DFT results

Task: estimate the LDA result for Ba3Sr5Ca2Zn2 in Imm2.
Answer: unit-cell volume 931.1 Å³, number of atoms in the cell 24 and volume per atom 38.80 Å³

Q: What does LDA give for orthorhombic Ni3Cu in Pmm2?
A: The conventional cell volume (4 atoms) is 40.94 Å³.